DFT results

compound & symmetry & method & result \\
\hline
Rh₂TiGa & #123 & PBEsol & volume of the unit cell (4 atoms) 55.56 Å³ \\
β-Na₂S₂ & - & BEEF-vdW & volume of the unit cell 181.7 Å³; number of formula units Z 2 \\
KCd₅Cl₁₁ & #12 & r2SCAN+rVV10 & volume of the unit cell 893.2 Å³; number of atoms in the cell 34 \\
MgTiCu₄ & #216 & optPBE-vdW & volume of the unit cell 339.1 Å³; number of formula units Z 4; volume per atom 14.13 Å³ \\